Simulation summary

At the r²SCAN+rVV10 level, wurtz-stannite Cu$_2$ZnSiS$_4$(010) on cubic HfO$_2$(111) shows a work of separation W$_{sep}$ of 0.704 J/m^2, a shortest nearest-neighbour distance across the interface of 2.08 angstrom and an interface dipole potential step ΔV of 0.213 eV.
At the r²SCAN+rVV10 level, P-3m1 ZrS2(0001) on I-42m Cu2HgSiTe4(001) shows a work of separation W$_{sep}$ of 0.389 J/m^2, a shortest nearest-neighbour distance across the interface of 2.27 angstrom and an interface dipole potential step ΔV of 0.909 eV.
At the r²SCAN+rVV10 level, orthorhombic W$_2$C(101) on cubic ScPdSb(110) (remark: this method failed a lab check: work of separation) shows a work of separation W$_{sep}$ of 2.98 J/m^2.
At the r²SCAN+rVV10 level, hexagonal AuSn(10-11) on chalcopyrite CuInTe$_2$(001) (remark: this method failed a lab check: work of separation) shows a work of separation W$_{sep}$ of 1.01 J/m^2.
According to r²SCAN+rVV10, c-BN(110) on half-Heusler YPtSb(110) has a work of separation W$_{sep}$ of 1.26 J/m^2, a shortest nearest-neighbour distance across the interface of 2.31 angstrom and an interface dipole potential step ΔV of 1.13 eV.
According to r²SCAN+rVV10, Fm-3m Pd(111) on P4/mmm FePd(101), fit 2 has a work of separation W$_{sep}$ of 4.26 J/m^2, a shortest nearest-neighbour distance across the interface of 2.63 angstrom and a contact potential difference of 0.702 eV.
At the r²SCAN+rVV10 level, Im-3m Nb(110) on P21/m HfS3(001) (remark: this method failed a lab check: work of separation) shows a work of separation W$_{sep}$ of 3.45 J/m^2.
At the r²SCAN+rVV10 level, cubic NaCl(100) on tetragonal ZnSnAs$_2$(100) shows a work of separation W$_{sep}$ of 0.125 J/m^2, a shortest nearest-neighbour distance across the interface of 3.27 angstrom and an interface dipole potential step ΔV of 0.0249 eV.